1. Mg₃NiTi₄N₈ (space group P-4m2, #115): r²SCAN largest atom-resolved magnetic moment 1.36 μB, saturation magnetization 0.00 T, energy by which FM order is favored over the best competing order -238 meV per magnetic atom
2. V₃O₄ (space group I4/mmm, #139): r²SCAN largest atom-resolved magnetic moment 1.61 μB, saturation magnetization 0.00 T, magnitude of the spin polarisation P at the Fermi energy 0.00 %, energy by which FM order is favored over the best competing order -281 meV per magnetic atom
3. W₂Mn₃Ge (space group P6₃/mmc, #194): r²SCAN largest atom-resolved magnetic moment 2.49 μB, saturation magnetization 0.00 T, magnitude of the spin polarisation P at the Fermi energy 0.00 %, energy by which FM order is favored over the best competing order -24.9 meV per magnetic atom
4. Sc₂C (space group P-3m1, #164): r²SCAN largest atom-resolved magnetic moment 0.10 μB, saturation magnetization 0.00 T, magnitude of the spin polarisation P at the Fermi energy 0.00 %, energy by which FM order is favored over the best competing order -26 meV per magnetic atom
5. CeNiTeO₆ (space group P4₂nm, #102): r2SCAN+U largest atom-resolved magnetic moment 1.73 μB, saturation magnetization 0.00 T, energy by which FM order is favored over the best competing order -3 meV per magnetic atom
6. Na₂NiSc₂O₅ (space group R3m, #160): r²SCAN (remark: the magnetic order is undecided) largest atom-resolved magnetic moment 1.60 μB, saturation magnetization 0.21 T
7. SrTi₄V₃O₁₂ (space group C2/m, #12): r2SCAN+U largest atom-resolved magnetic moment 2.06 μB, saturation magnetization 0.00 T, energy by which FM order is favored over the best competing order -257 meV per magnetic atom
8. Li4Mn3O7 (space group P-1): r2SCAN+U (remark: the magnetic order is undecided) largest atom-resolved magnetic moment 3.29 μB, saturation magnetization 0.28 T, energy by which FM order is favored over the best competing order -33 meV per magnetic atom